Computed values

According to r2SCAN, a (010)-oriented LaAuO3 surface in Pbcm, #57 (outermost layer LaO2, subsurface Au) has a filled surface states above valence top of 0.18 eV and a tensile surface stress averaged over directions of 1.5 N/m.
At the r2SCAN level, CsCeF5 in Immm, #71 shows a r2SCAN gap without the coupling of 3.30 eV.
According to r2SCAN, La5In in Cmmm has a colour CIELAB (L*) of 88, a colour CIELAB (a*) of -1, a colour CIELAB (b*) of 3 and a colour CIELAB (C*) of 4.
At the r2SCAN+U+rVV10 level, CsNiCl3 in P6_3/mmc, #194 shows a rms displacement along one axis at 0 K (Cs) of 0.049 Å, a rms displacement along one axis at 0 K (Ni) of 0.048 Å and a rms displacement along one axis at 0 K (Cl) of 0.058 Å.
According to PBEsol, Zr4RhFe in I422, #97 has a volume of 18.8 Å³ per atom.
According to r2SCAN, Y3GaSi3 in Imm2 has a colour CIELAB (L*) of 77, a colour CIELAB (a*) of -4, a colour CIELAB (b*) of 6 and a colour CIELAB (C*) of 7.
According to r2SCAN, Sc3TiPt12 in P4/mmm, #123 has a mean interband ε2 from 800 to 2500 nm of 25.
According to r2SCAN, BaMn2Al9 in P6/mmm, #191 has a bulk modulus of 72 GPa.
According to r2SCAN, TaW7 in P4/mmm, #123 has a resistivity from phonons at 300 K (in the basal plane) of 5.225 μΩ cm, a resistivity from phonons at 300 K (along c) of 5.384 μΩ cm, an electron-phonon coupling constant λ of 0.175 and an electrons' mean free path at 300 K of 25.92 nm.
At the r2SCAN+rVV10 level, Mn3PSe8 in R-3m, #166 (at a temperature of 600 K) shows a lattice thermal conductivity of 7.0 W/(m K), an isotopically pure lattice thermal conductivity of 7.1 W/(m K), a lattice thermal conductivity in 100 nm grains of 4.8 W/(m K), a lattice thermal diffusivity of 3.7 mm²/s, an isochoric heat capacity of 1.90 MJ/(m³ K) and a heat capacity weighted anharmonic linewidth percent of frequency of 2.0.
According to PBEsol, Zn6Se2Te3S in P1, #1 has a density of 5.466 g/cm³, a mean distance to the nearest neighbour of 2.437 Å, a lattice constant a of 7.100 Å, a lattice constant b of 7.101 Å, a lattice constant c of 7.109 Å and a mean distance from Te to its 4 nearest neighbours of 2.606 Å.
At the r2SCAN shifted to the HSE06 gap level, MgCd2PuO6 in R3 shows a refractive index at long wavelengths of 2.16, an electronic permittivity of 4.64, a refractive index at 589 nm of 2.24, a birefringence at long wavelengths of 0.060, a birefringence at 589 nm of 0.069 and an onset of direct absorption at 1 per μm of 2.70 eV.